## (010)-oriented β-Sr2SiO4 surface, outermost layer a half layer of Sr2O2, subsurface Sr
DFT-r2SCAN results
empty surface states below conduction bottom: 1.66 eV
tensile surface stress averaged over directions: 0.8 N/m

## (114)-oriented tetragonal AgAl3As2Se2 surface [P-4m2], outermost layer AgAl3As2Se2, subsurface AgAl3As2Se2
DFT-r2SCAN results
empty surface states below conduction bottom: 0.29 eV
tensile surface stress averaged over directions: 0.5 N/m

## antiperovskite Ca3BiN [Pm-3m], (110) surface, ending in half a plane of Ca over CaBiN
DFT-r2SCAN results
empty surface states below conduction bottom: 0.26 eV
tensile surface stress averaged over directions: 0.2 N/m

## (100)-oriented monoclinic K3HSe2O8 surface [C2/c], outermost layer K, subsurface 2 O
DFT-r2SCAN results
empty surface states below conduction bottom: 0.16 eV
tensile surface stress averaged over directions: -0.1 N/m